Task: estimate the HSE06 result for Be on B's site in LaGeBO5 (space group P31) (remark: further charges may be stable).
Answer: (+/−) thermodynamic transition level above the valence band edge 1.06 eV and (+/−) thermodynamic transition level below the conduction band edge 5.03 eV

Task: estimate the DD-RSH-CAM result for a P_S center in NaS₂ (sodium tetrasulfide) (space group I4̄2d) (Wyck. 16e, frac. coords [0.12, 0.65, 0.65]).
Answer: (+/0) thermodynamic transition level above the valence band edge 1.24 eV, (+/0) thermodynamic transition level below the conduction band edge 2.85 eV, (0/−) thermodynamic transition level above the valence band edge 1.97 eV and (0/−) thermodynamic transition level below the conduction band edge 2.12 eV

Task: estimate the HSE06 result for a Tiᵢ center in SrTiO₃ (STO) (space group P4mm) (remark: By its imaginary polar vibration the perfect crystal would distort at 0 K, and these numbers are for the undistorted form).
Answer: (4+/3+) thermodynamic transition level above the valence band edge 2.41 eV and (4+/3+) thermodynamic transition level below the conduction band edge 0.95 eV

Task: estimate the r2SCAN+rVV10 with HSE06 band edges result for a Hᵢ center in ZrSnS₃ (space group Pnma).
Answer: (+/−) thermodynamic transition level above the valence band edge 1.23 eV and (+/−) thermodynamic transition level below the conduction band edge 0.30 eV